Computed values

Within r2SCAN+D3(BJ), LiNbO3-type ZnGeO3 in R3c (-1% axial strain in the [11-20] direction) is found to have a mean electronic relative permittivity of 4.274 and a long-wavelength refractive index (mean over directions) of 2.067.
ordered Rb1.5K0.5S in P-4m2 was studied in BLYP, where its mean electronic relative permittivity equals 3.111, its long-wavelength refractive index (mean over directions) equals 1.764 and its birefringence (extraordinary less ordinary index) equals 0.000.
the magnesium aluminum selenide MgAl2Se4 in P-42m was studied in r2SCAN+D3(BJ)-ATM, where its mean electronic relative permittivity equals 4.980, its long-wavelength refractive index (mean over directions) equals 2.232 and its birefringence (extraordinary less ordinary index) equals -0.075.
the rubidium sodium indium fluoride Rb2NaInF6 in I4/m ((110)-plane biaxial strain: +2.4%) was studied in GGA-PBEsol, where its mean electronic relative permittivity equals 2.164 and its long-wavelength refractive index (mean over directions) equals 1.471.
Within DFT-LDA, Cs2RbPF6 in Fm-3m is found to have a mean electronic relative permittivity of 2.578, a long-wavelength refractive index (mean over directions) of 1.606, a birefringence (extraordinary less ordinary index) of 0.000 and a lowest optical phonon at the zone centre (negative if imaginary) of -98.09 cm⁻¹.
ordered K1.5Li1.5P in R-3m was studied in GAM (remark: doubtful), where its mean electronic relative permittivity equals 5.732 and its long-wavelength refractive index (mean over directions) equals 2.394.
Within r2SCAN+D3(BJ), ordered Ga1.5In0.5S3 in R3 (remark: doubtful) is found to have a mean electronic relative permittivity of 8.979 and a long-wavelength refractive index (mean over directions) of 2.997.
Within GGA-PBEsol, the potassium indium sulfide KInS in P2_1/m ((001)-plane biaxial strain: +1%) (remark: doubtful) is found to have a mean electronic relative permittivity of 7.321 and a long-wavelength refractive index (mean over directions) of 2.706.
Within r2SCAN+D3(BJ), the sodium scandium bismuth oxide NaScBi2O6 in R3 ((0001)-plane biaxial strain: -1.5%) (remark: doubtful) is found to have a mean electronic relative permittivity of 5.688 and a long-wavelength refractive index (mean over directions) of 2.385.
Within r2SCAN+D3(BJ)-ATM, the cesium thallium fluoride Cs3TlF4 in R3m is found to have a mean electronic relative permittivity of 2.568, a long-wavelength refractive index (mean over directions) of 1.602 and a birefringence (extraordinary less ordinary index) of 0.009.
Within GGA-PBEsol, BeHgZn2S4 in R3m (-0.75% uniaxial strain along [1-100]) (remark: doubtful) is found to have a mean electronic relative permittivity of 6.832 and a long-wavelength refractive index (mean over directions) of 2.614.
Within r2SCAN+D3(BJ)-ATM, Na3AsS4 in Pmn2_1 is found to have a mean electronic relative permittivity of 3.259 and a long-wavelength refractive index (mean over directions) of 1.805.
Within GGA-PBEsol, In5GaP6 in P-4m2 (remark: doubtful) is found to have a mean electronic relative permittivity of 11.46, a mean lattice thermal conductivity at 300 K of 33.46 W/(m K), a lattice thermal conductivity across the c axis at 300 K of 36.43 W/(m K), a lattice thermal conductivity along the c axis at 300 K of 27.52 W/(m K), a mean lattice thermal conductivity at 300 K with a single isotope of each element of 33.92 W/(m K) and a long-wavelength refractive index (mean over directions) of 3.385.
Within GGA-PBEsol, Cd2SnSiP4 in I-4 ((110)-plane biaxial strain: -1.2%) (remark: doubtful) is found to have a mean electronic relative permittivity of 11.76 and a long-wavelength refractive index (mean over directions) of 3.430.
Within GGA-PBEsol, the zinc tantalum vanadium oxide Zn3TaVO8 in Cmc2_1 is found to have a mean electronic relative permittivity of 4.621 and a long-wavelength refractive index (mean over directions) of 2.150.
Within r²SCAN, BaPBiO6 in P312 (on the lattice of BaVBiO6) (remark: doubtful) is found to have a mean electronic relative permittivity of 4.488 and a long-wavelength refractive index (mean over directions) of 2.118.
Within GGA-PBEsol, Ca2C4N4Se3S in P1 is found to have a mean electronic relative permittivity of 4.189 and a long-wavelength refractive index (mean over directions) of 2.047.
the cesium rubidium rhodium fluoride CsRb2RhF6 in R-3 was studied in r²SCAN, where its mean electronic relative permittivity equals 2.285, its long-wavelength refractive index (mean over directions) equals 1.512 and its birefringence (extraordinary less ordinary index) equals 0.005.
Be4ZnCdSe6 in P1 was studied in GGA-PBEsol, where its mean electronic relative permittivity equals 6.628 and its long-wavelength refractive index (mean over directions) equals 2.575.
Within GGA-PBEsol, LiAgAl2Se3Te in P1 is found to have a mean electronic relative permittivity of 6.564 and a long-wavelength refractive index (mean over directions) of 2.562.
Within r2SCAN+D3(BJ), the lanthanum gold oxide LaAuO3 in P2_1/m is found to have a mean electronic relative permittivity of 5.073 and a long-wavelength refractive index (mean over directions) of 2.252.
BaCa2Bi2 intermetallic in P-3m1 was studied in GGA-PBEsol (remark: doubtful), where its mean electronic relative permittivity equals 9.409 and its long-wavelength refractive index (mean over directions) equals 3.067.
the zinc mercury titanium oxide ZnHgTi2O6 in R3 was studied in GGA-PBEsol, where its mean electronic relative permittivity equals 6.540, its long-wavelength refractive index (mean over directions) equals 2.557 and its birefringence (extraordinary less ordinary index) equals -0.191.
Within GGA-PBEsol, the lanthanum yttrium molybdenum nitride LaYMo2N6 in Pm (+2.4% axial strain in the [001] direction) (remark: doubtful) is found to have a mean electronic relative permittivity of 8.168 and a long-wavelength refractive index (mean over directions) of 2.858.